Simulation summary

Q: What does LDA give for HfZrGa2 [Amm2]?
A: The unit-cell volume is 144.4 Å³, the number of formula units Z is 2 and the volume per atom is 18.05 Å³.

Q: What does rMS-RPBEl give for barium aluminum niobate [Fm-3m]?
A: The unit-cell volume is 517.4 Å³, the number of formula units Z is 4 and the volume per atom is 12.93 Å³.

Q: What does PBEsol give for TaRuSi [P2_1/m]?
A: The unit-cell volume (18 atoms) is 260.0 Å³.

Q: What does r2SCAN+rVV10 give for RuIr5 [Cmmm]?
A: The unit-cell volume (12 atoms) is 167.5 Å³.